Compound; Space group; System; Theory; Remark; Top optical phonon [cm⁻¹]
CaGeAs2O8; C2/m, No. 12; -; SevenNet-l3i5 (machine-learned potential); without LO-TO splitting; 896
CoFe2Ge; P4/mmm, No. 123; biaxially strained by -1% in the (100) plane; PBEsol; without LO-TO splitting; 298
Sn4Pd2La3; C2/m, No. 12; -; PET-OMat-S (machine-learned potential); without LO-TO splitting; 179
GaSr2O4; I4/mmm, No. 139; -; SevenNet-0 (machine-learned potential); without LO-TO splitting; 541
VNiMg14O16; P4/mmm, No. 123; -; r2SCAN+U; without LO-TO splitting; 636
In8N7Sb; P-4m2, No. 115; -; PBEsol; without LO-TO splitting; 538
CaS3; Aea2, No. 41; biaxially strained by -2.25% in the (001) plane, cell otherwise fixed; r2SCAN+D3(BJ)-ATM; without LO-TO splitting; 502
AgCrHf2; P4/mmm, No. 123; -; PBEsol; without LO-TO splitting; 230
Pb3SnGe4; P3m1, No. 156; -; LDA; without LO-TO splitting; 250
Hf3Pd4Sb4; I-42m; -; r2SCAN; without LO-TO splitting; 204
Pd3Mo; R-3m, No. 166; shear strain of +4.5% between the [1-100] and [11-20] directions; EAM (force field); without LO-TO splitting; 205
TiSnSe4; P2221; -; r2SCAN; without LO-TO splitting; 354